PBEsol+DMFT gives PdPt$_2$ (space group I4/mmm) an electronic heat capacity coefficient γ of 12.552 mJ/(mol K²).